tetragonal AuPtNi2 (space group P4/mmm) | r2SCAN meta-GGA | magnetic moment: 2.0 μB/formula unit
tetragonal Al2HgTe4 (space group I-4) | r2SCAN+rVV10 | magnetic moment: 0.00 μB per formula unit
cubic Ga4Ni4Ru3FeMn4 (space group P-43m) | DFT-LDA (remark: another spin order may be lower) | magnetic moment per formula unit: 15.54 μB
tetragonal Pt5Fe4 (space group I4/mmm) | HSE06 hybrid DFT | total magnetic moment per formula unit: 16.07 μB
cubic Ho3YN4 (space group Pm-3m) | r2SCAN meta-GGA (remark: another spin order may be lower) | magnetic moment: 12.0 μB/formula unit
zinc silicate phase II | HSE06 hybrid DFT | magnetic moment: 0.00 μB/formula unit
orthorhombic NaKTe (space group Pnma) | DFT (PBE) | magnetic moment per formula unit: 0.00 μB
cubic TiF3Cl (space group Pm-3m) | DFT-LDA (remark: doubtful: the run may have ended in a false, metastable or unconverged electronic or spin state) | magnetic moment: 0.00 μB/formula unit